* ordered AlP0.5As0.5 (Pmn21): PET-OMat-S (machine-learned potential) conventional cell volume 177.2 Å³, number of atoms in the cell 8, volume per atom 22.15 Å³
* Hg2SbI2 (P-1): r2SCAN+D3(BJ) volume of the unit cell 361.2 Å³, number of formula units Z 2
* LaScGa2 (P4/mmm): HSE06 hybrid DFT conventional cell volume (Z = 1) 90.26 Å³
* NaLaGeI6 (P312): r2SCAN+rVV10 cell volume V (Z = 1) 360.6 Å³
* RbTlS (F-43m): r2SCAN+rVV10 volume of the conventional unit cell 420.1 Å³, number of atoms in the cell 12
* PdGaF7 (C2): r2SCAN+rVV10 conventional cell volume 414.7 Å³, number of formula units Z 4
* HfSi2O6 (C2): r2SCAN meta-GGA unit-cell volume (18 atoms) 273.9 Å³
* ZrS2I2 (P-1): rVV10 volume of the conventional unit cell 309.9 Å³, number of atoms in the cell 10, volume per atom 30.99 Å³
* Cu2ZnSnSe4 (copper zinc tin selenide) (Pmm2): r2SCAN+rVV10 unit cell volume (Z = 1) 182.7 Å³, volume per atom 22.84 Å³
* Zr4Ru7As6 (Im-3m): r2SCAN meta-GGA cell volume 538.2 Å³, number of formula units Z 2
* TiMo2NiSi4 (Pm): SevenNet-l3i5 (machine-learned potential) cell volume 111.7 Å³, number of formula units Z 1
* ScNaSn (F-43m): GGA-PBE conventional cell volume (12 atoms) 312.4 Å³, volume per atom 26.03 Å³
* KScTi2O6 (Amm2): SevenNet-0 (machine-learned potential) unit-cell volume 244.9 Å³, number of atoms in the cell 20, volume per atom 12.24 Å³
* In2GaNSb2 (I-4m2): GGA-PBEsol volume of the unit cell (12 atoms) 302.9 Å³, volume per atom 25.24 Å³
* half-Heusler TaCoSn: PET-OMat-S (machine-learned potential) volume of the conventional unit cell 212.0 Å³, number of atoms in the cell 12
* Sc4Al3N7 (R3m): HSE06 hybrid DFT conventional cell volume (hexagonal axes) 419.0 Å³, number of atoms in the cell 42